When Ti$_2$Ru$_4$IrAl$_3$ [P4mm] is calculated with PET-OMat-S (machine-learned potential), the lowest zone-center optical phonon frequency (negative if imaginary) is 67.06 1/cm.
When YPt [Cmcm] is calculated with SG4, the lowest zone-center optical phonon frequency (negative if imaginary) is 78.52 1/cm.
When BaO2 [Cmcm] (-1.2% uniaxial strain along [010]) is calculated with GAM (remark: doubtful: it relaxed to a cell whose proportions differ from the given one's by over 8%), the lowest zone-center optical phonon frequency (negative if imaginary) is 90.75 1/cm, the average high-frequency dielectric constant is 3.017 and the zero-frequency electronic refractive index (directional average) is 1.737. As measured, unstrained BaO2 (I4/mmm) has a refractive index of 1.775 (at 589 nm, middle principal value).
When Sr$_2$SnI$_6$ [C2/m] (-1.5% equibiaxial strain in (001)) is calculated with r2SCAN+D3(BJ), the lowest zone-center optical phonon frequency (negative if imaginary) is 21.00 1/cm.